DFT results

[DFT (r2SCAN)] intermetallic HfTaGa (Fmmm, no. 69): electronic density of states at the Fermi level N(EF) = 0.30 per eV per atom
[r2SCAN + spin-orbit coupling] orthorhombic YF3 (Pnma, no. 62), positive charge carriers (holes) (remark: The holes are so heavy that they may hop rather than move in bands, which the calculation assumes): maximum S²σ/τ at room temperature = 15 ×10¹⁰ W/(m K² s), maximum S²σ/τ at 600 K = 16 ×10¹⁰ W/(m K² s), maximum S²σ/τ at 900 K = 16 ×10¹⁰ W/(m K² s)